According to DFT (LDA), the Be$_2$Zn$_3$Se$_5$(11-20) surface [R3m] (d$_{slab}$ = 7.7 Å) has a surface electron affinity of 3.8 eV.